compound & symmetry & system & method & remark & result \\
\hline
Rb3Tm3NpS8 & R-3m & - & r²SCAN+rVV10 & - & atomic volume 27.9 Å³/atom \\
Sc$_3$AsOS$_2$ & C2/m & - & MACE-MPA-0 (machine-learned potential) & - & atomic volume 19.4 Å³/atom \\
amorphous silicon germanium aluminum oxide (Si$_{0.59}$Ge$_{0.24}$Al$_{0.17}$O$_{1.915}$) & - & - & r²SCAN with HSE06's shift & a learned potential made the glass & calculated optical band gap E$_g$ from the Tauc plot 5.730 eV; refractive index at a wavelength of 633 nm 1.529 \\
GaAlN2 & Pmn21 & wavelength: 248, thickness: 2000, diameter: 50, bias: 3, gap: HSE06, bands: semilocal, shift: 0.74 & a photodiode's simulation (drift-diffusion from r²SCAN+rVV10 and HSE06, with an input set by hand) & with an input set by hand & PD bandwidth 23.31 GHz; QE at 248 nm 99 %; efficiency-bandwidth product 23.04 GHz; saturation photocurrent per unit area 2473.3 A/cm² \\